Simulation summary

Compound	Space group	Case	Functional	Result
orthorhombic TiMnGe$_{2}$	Pbam, No. 55	-	r2SCAN+DMFT at 600 K with a fixed double counting	magnetic ions' share of the states at the poorer edge of the gap by DMFT, taken as 0 if there is no gap or a wide band sets it 0.00 %
rhombohedral Fe$_{3}$Cd$_{2}$	R$\bar{3}$m, No. 166	u: 6.5, double counting: fixed, bands: pbesol, kelvin: 600	PBEsol+DMFT at 600 K with U = 6.5 eV and a fixed double counting	magnetic ions' share of the states at the poorer edge of the gap by DMFT, taken as 0 if there is no gap or a wide band sets it 0.00 %
tetragonal Mg$_{2}$CoRh$_{5}$B$_{2}$	P4/mbm, No. 127	double counting: fixed, bands: r2scan, kelvin: 600	r2SCAN+DMFT at 600 K with a fixed double counting	magnetic ions' share of the states at the poorer edge of the gap by DMFT, taken as 0 if there is no gap or a wide band sets it 0.00 %
monoclinic Ag$_{3}$Cu$_{4}$O$_{8}$	C2/m, No. 12	double counting: following, bands: r2scan, kelvin: 600	r2SCAN+DMFT at 600 K	magnetic ions' share of the states at the poorer edge of the gap by DMFT, taken as 0 if there is no gap or a wide band sets it 0.00 %
tetragonal TiFe$_{4}$ZnSi$_{2}$	P4/mmm, No. 123	double counting: fixed, bands: pbesol, kelvin: 600	PBEsol+DMFT at 600 K with a fixed double counting	magnetic ions' share of the states at the poorer edge of the gap by DMFT, taken as 0 if there is no gap or a wide band sets it 0.00 %
monoclinic CuNiS$_{4}$	P2$_{1}$/c, No. 14	double counting: fixed, bands: r2scan, kelvin: 600	r2SCAN+DMFT at 600 K with a fixed double counting	magnetic ions' share of the states at the poorer edge of the gap by DMFT, taken as 0 if there is no gap or a wide band sets it 0.00 %
tetragonal TiGa$_{2}$	I4$_{1}$/amd, No. 141	-	PBEsol+DMFT at 600 K with a fixed double counting	magnetic ions' share of the states at the poorer edge of the gap by DMFT, taken as 0 if there is no gap or a wide band sets it 0.00 %
Fe5AlGeSi3	R3m	double counting: fixed, bands: r2scan, kelvin: 600	r2SCAN+DMFT at 600 K with a fixed double counting	magnetic ions' share of the states at the poorer edge of the gap by DMFT, taken as 0 if there is no gap or a wide band sets it 0.00 %
L21 Co$_{2}$TaGa	-	j: 1.1, double counting: fixed, bands: r2scan, kelvin: 600	r2SCAN+DMFT at 600 K with J = 1.1 eV and a fixed double counting	magnetic ions' share of the states at the poorer edge of the gap by DMFT, taken as 0 if there is no gap or a wide band sets it 0.00 %
tetragonal Fe$_{3}$Co$_{4}$Si	P4/mmm, No. 123	double counting: fixed, bands: pbesol, kelvin: 600	PBEsol+DMFT at 600 K with a fixed double counting	magnetic ions' share of the states at the poorer edge of the gap by DMFT, taken as 0 if there is no gap or a wide band sets it 0.00 %; mean lasting moment of the Fe atoms by DMFT 2.47 μB
orthorhombic MnFe$_{3}$B$_{3}$	Pnma, No. 62	j: 0.68, double counting: fixed, bands: pbesol, kelvin: 600	PBEsol+DMFT at 600 K with J = 0.68 eV and a fixed double counting	magnetic ions' share of the states at the poorer edge of the gap by DMFT, taken as 0 if there is no gap or a wide band sets it 0.00 %
tetragonal MnCo$_{2}$Ga$_{3}$	P4/mmm, No. 123	double counting: fixed, kelvin: 600	r2SCAN+DMFT at 600 K with a fixed double counting	magnetic ions' share of the states at the poorer edge of the gap by DMFT, taken as 0 if there is no gap or a wide band sets it 0.00 %
Cu3Mo2O9	P21/m	double counting: following, bands: r2scan, kelvin: 600	r2SCAN+DMFT at 600 K	magnetic ions' share of the states at the poorer edge of the gap by DMFT, taken as 0 if there is no gap or a wide band sets it 53 %
orthorhombic Pd$_{9}$Te	Cmmm, No. 65	u: 9.0, double counting: fixed, bands: pbesol, kelvin: 600	PBEsol+DMFT at 600 K with U = 9 eV and a fixed double counting	magnetic ions' share of the states at the poorer edge of the gap by DMFT, taken as 0 if there is no gap or a wide band sets it 0.00 %
YMn2Ge2	I4/mmm	-	PBEsol+DMFT at 600 K with a fixed double counting	magnetic ions' share of the states at the poorer edge of the gap by DMFT, taken as 0 if there is no gap or a wide band sets it 0.00 %
tetragonal Ni$_{4}$Pd$_{4}$Cu	I4/mmm, No. 139	-	r2SCAN+DMFT at 600 K with a fixed double counting	magnetic ions' share of the states at the poorer edge of the gap by DMFT, taken as 0 if there is no gap or a wide band sets it 0.00 %
orthorhombic Sc$_{3}$FeC$_{4}$	Immm, No. 71	double counting: fixed, bands: pbesol, kelvin: 600	PBEsol+DMFT at 600 K with a fixed double counting	magnetic ions' share of the states at the poorer edge of the gap by DMFT, taken as 0 if there is no gap or a wide band sets it 0.00 %
MnV₂Ti₅C₈	I4/mmm, no. 139	double counting: fixed, bands: pbesol, kelvin: 600	PBEsol+DMFT at 600 K with a fixed double counting	magnetic ions' share of the states at the poorer edge of the gap by DMFT, taken as 0 if there is no gap or a wide band sets it 0.00 %
tetragonal Fe$_{5}$Ni$_{2}$	I4/mmm, No. 139	-	PBEsol+DMFT at 600 K with a fixed double counting	magnetic ions' share of the states at the poorer edge of the gap by DMFT, taken as 0 if there is no gap or a wide band sets it 0.00 %; mean lasting moment of the Fe atoms by DMFT 2.01 μB
monoclinic TaNb$_{2}$C$_{3}$	C2/m, No. 12	-	r2SCAN+DMFT at 600 K with a fixed double counting	magnetic ions' share of the states at the poorer edge of the gap by DMFT, taken as 0 if there is no gap or a wide band sets it 0.00 %
orthorhombic Ti$_{3}$Mo$_{3}$B$_{4}$	Amm2, No. 38	double counting: fixed, bands: r2scan, kelvin: 600	r2SCAN+DMFT at 600 K with a fixed double counting	magnetic ions' share of the states at the poorer edge of the gap by DMFT, taken as 0 if there is no gap or a wide band sets it 0.00 %
orthorhombic MoMn$_{2}$B$_{4}$	Immm, No. 71	double counting: fixed, kelvin: 600	PBEsol+DMFT at 600 K with a fixed double counting	magnetic ions' share of the states at the poorer edge of the gap by DMFT, taken as 0 if there is no gap or a wide band sets it 0.00 %
cubic TiTaCo$_{6}$	Fm$\bar{3}$m, No. 225	double counting: fixed, bands: r2scan, kelvin: 600	r2SCAN+DMFT at 600 K with a fixed double counting	magnetic ions' share of the states at the poorer edge of the gap by DMFT, taken as 0 if there is no gap or a wide band sets it 0.00 %
gamma′-Ni$_{3}$Ga	-	double counting: fixed, bands: pbesol, kelvin: 600	PBEsol+DMFT at 600 K with a fixed double counting	magnetic ions' share of the states at the poorer edge of the gap by DMFT, taken as 0 if there is no gap or a wide band sets it 0.00 %